We ran PBEsol on tetragonal BaLa$_3$Ag$_4$ (P4/mmm, no. 123) and found that its electronic DOS in a window of about ±0.4 eV centered on the Fermi energy is 0.991 states/eV per atom.
We ran r²SCAN on rhombohedral BaCa$_2$Al$_9$ (R$\bar{3}$m, no. 166) and found that its wavelength at the reflectance minimum is 390 nm and its reflectance R(λ$_{dip}$) is 63 %.
We ran r²SCAN on orthorhombic TaRuRhPt (Pmmm, no. 47) and found that its shear modulus is 176 GPa, its Young's modulus is 441 GPa, its Poisson's ratio (μ) is 0.25, its crystallographic density D$_x$ is 16.3 g cm⁻³, its B is 298 GPa and its universal elastic anisotropy index is 0.38.
We ran HSE06 on orthorhombic MgAlAsSe (Pmn2$_1$, no. 31) and found that its net magnetic moment μ is 0.00 μ_B/atom.